Calculated properties

crystal, functional, remark, per-atom formation energy [eV/atom]
amorphous Si81La19 oxynitride with 29% N, r²SCAN, a learned potential made the glass, -2.456
"amorphous MgO-Al₂O₃-SiO₂ (31.8 mol% SiO₂ and 17.6 mol% Al₂O₃, balance MgO)", r²SCAN, a learned potential made the glass, -2.976